compound, space group, case, method, remark, result
tetragonal RuCrTa2, P4/mmm, -, SevenNet-0 (machine-learned potential), -, lowest optical phonon at the zone centre (negative if imaginary) 96.12 cm⁻¹
orthorhombic CoSc3Si2, Pnma, -, r2SCAN meta-GGA, -, nearest neighbours (Co–Si) 2.35 Å; nearest neighbours (Sc–Co) 2.59 Å; nearest neighbours (Sc–Si) 2.73 Å
Ruddlesden-Popper Al2Sm2SrO7, -, -, HSE06 hybrid DFT, 4f levels left out, computed band gap 5.06 eV
orthorhombic AlNa2CsSb2, Ibam, -, r2SCAN+rVV10, -, computed band gap 1.33 eV
orthorhombic ordered Hf0.5Ti0.5Nb4, Cmmm, -, DFT-LDA, -, volume 17.3 Å³ per atom
orthorhombic NbSrO3, Pnma, T = 600 K, r2SCAN meta-GGA, "metallic, and in good metals electrons carry most of the heat; by r2SCAN, their part is 67 W/(m K) at 300 K; the lattice part leaves out scattering by electrons, so may be too high", lattice thermal conductivity 2.6 W/(m K); isotopically pure lattice thermal conductivity 2.6 W/(m K); lattice thermal conductivity in 100 nm grains 2.4 W/(m K); lattice thermal diffusivity 0.87 mm²/s; isochoric heat capacity 2.98 MJ/(m³ K); heat capacity weighted anharmonic linewidth percent of frequency 5.1
tetragonal In4ZrMg3, I4/mmm, -, r2SCAN meta-GGA, -, states at the Fermi level per eV per atom of its element (Zr 4d) 1.14; states at the Fermi level per eV per atom of its element (In 5s) 0.078; states at the Fermi level per eV per atom of its element (In 5p) 0.36
tetragonal CuPdMg2, P4/mmm, -, r2SCAN meta-GGA, -, shear modulus 34.5 GPa; Young's modulus 91.5 GPa; Poisson ratio 0.33; density 5.86 g/cm³; hydrostatic bulk modulus 88.2 GPa; universal anisotropy index 3.7
ZnSn0.25Si0.75As2, I-42d, random alloy, HSE06 hybrid DFT, -, "gaps to the conduction edge at other points (near k = (0.06, 0, 1)) 1.77 eV; gaps to the conduction edge at other points (zone-boundary point k = (0.5, 0.5, 0)) 1.79 eV"
monoclinic BiSnAu2Ba, P2_1/m, -, r2SCAN+rVV10, -, computed band gap with spin-orbit coupling 0.00 eV
rhombohedral ordered Cs1.5Li1.5Bi, R-3m, -, DFT (PBEsol), -, elastic constant C33 19.53 GPa; elastic constant C44 6.73 GPa; Poisson's ratio (Hill average) 0.327; longitudinal speed of sound in a polycrystal 2.056 km/s; transverse speed of sound in a polycrystal 1.042 km/s; elastic Debye temperature 101.9 K
tetragonal BiPd4Sr2As3, P-4m2, -, r2SCAN meta-GGA, -, unscreened plasma energy of free electrons 3.83 eV; least unscreened plasma energy over polarisations 3.00 eV; lowest plasmon 13.06 eV; plasmonic quality −ε1/ε2 at 633 nm 0.92; sunlight absorbed by an opaque piece 40 %; daylight through a 10 nm film 55 %
monoclinic PdTa2Se4S2, C2/m, -, r2SCAN+rVV10, -, plasma frequency 1.91 eV; rms Fermi velocity 4.21 ×10⁵ m/s; resistivity times mean free path 61.8 ×10⁻¹⁶ Ω m²; lowest plasma frequency 0.38 eV; highest plasma frequency 3.12 eV; resistivity times mean free path along best axis 24.5 ×10⁻¹⁶ Ω m²
triclinic Cu15Y4CaBa10O35, P-1, -, r2SCAN meta-GGA, -, net magnetic moment 0.00 μB per atom
Pnma Ni2Ge(101)/I-42d CuPN2(100) interface, -, -, r2SCAN+rVV10, -, shortest distance across 1.93 Å; interface dipole -0.14 eV
monoclinic Hf4Ca3SrO12, Pm, Sr vacancy (VSr), r2SCAN with HSE06 band edges, further charges may be stable, unpaired electrons (charge +3) 1; unpaired electrons (charge +2) 0.00; unpaired electrons (charge -1) 1; unpaired electrons (charge -2) 0.00
full-Heusler SnRu2Zr, -, -, PET-OMAD-S (machine-learned potential), -, shear modulus (Hill average) 112.4 GPa; Young's modulus (Hill average) 283.2 GPa; elastic constant C11 348.6 GPa; elastic constant C12 121.0 GPa; elastic constant C44 111.4 GPa; Poisson's ratio (Hill average) 0.260
cubic CrV4Ti, F-43m, lattice fixed to that of TiV4W, DFT (PBEsol), -, computed band gap 0.00 eV
rhombohedral AgNCO, R3m, "neutral Li interstitial defect (Li(i)), 32-atom cell, chemical potentials of the pure elements", SevenNet-0 (machine-learned potential), doubtful: the cell's symmetry or starting geometry may have kept it from a lower structure, formation energy -1.68 eV
orthorhombic TcY3O7, C222_1, -, r2SCAN meta-GGA, -, field gradient Vzz (Tc) -9.92 ×10²¹ V/m²; field gradient's asymmetry (Tc) 0.29; quadrupole coupling size (Tc) 30.9 MHz; highest NQR line (Tc) 5.12 MHz
Ni2Pd5Pt2, C2/m, -, r2SCAN meta-GGA, -, "sizes of spin moments (with spin-orbit coupling, Ni) 1.14 μB; sizes of spin moments (with spin-orbit coupling, Pd) 0.27 μB; sizes of spin moments (with spin-orbit coupling, Pt) 0.37 μB; net spin moment (with spin-orbit coupling) 4.15 μB per formula unit"
CuAuGa2S4, I-4, -, r2SCAN meta-GGA, -, volume 19.8 Å³ per atom
monoclinic Al2InBeSiN5, P2_1, (10-1) surface plane, r2SCAN meta-GGA, -, surface energy 2.04 J/m²
monoclinic Gd2Ba2Si4O13, C2/c, -, r2SCAN meta-GGA, -, computed least direct gap 5.00 eV
tetragonal Pd4La2Ge3P, P-4m2, -, r2SCAN meta-GGA, -, elastic constant (C11) 160 GPa; elastic constant (C12) 82.7 GPa; elastic constant (C13) 102 GPa; elastic constant (C33) 163 GPa; elastic constant (C44) 40.5 GPa; elastic constant (C66) 29.8 GPa
Sn3Si4C3, P1, "neutral Si vacancy (site 3 of 4), 30-atom cell", SG4, doubtful: a label or description may not fit the structure that was computed, density of states within about 0.4 eV of the Fermi level 0.216 states/eV per atom
Fr2KCuF6, Fm-3m, -, r2SCAN shifted to the HSE06 gap, -, refractive index at long wavelengths 1.60; electronic permittivity 2.55; refractive index at 589 nm 1.62; Abbe number 37; onset of direct absorption at 1 per μm 4.26 eV; computed onset above band gap 0.00 eV
monoclinic PdCaGeO5, C2/c, -, r2SCAN meta-GGA, -, mean Bader charge (Ca) 1.64 e; mean Bader charge (Pd) 1.57 e; mean Bader charge (Ge) 2.42 e; mean Bader charge (O) -1.13 e
cubic ZnPtCaSr, F-43m, -, HSE06 hybrid DFT, -, lowest optical phonon at the zone centre (negative if imaginary) 52.23 cm⁻¹
monoclinic C12H12S4, P2_1/c, at p = 2 GPa, MS0, -, computed smallest direct gap 1.733 eV
NdCd, Pm-3m, -, r2SCAN meta-GGA, -, colour CIELAB (L*) 77; colour CIELAB (a*) 0.00; colour CIELAB (b*) 5; colour CIELAB (C*) 5
monoclinic RhLiNaF5, C2/c, -, r2SCAN meta-GGA, -, energy above hull 15 meV/atom; cohesive energy 4.04 eV/atom; density 3.84 g/cm³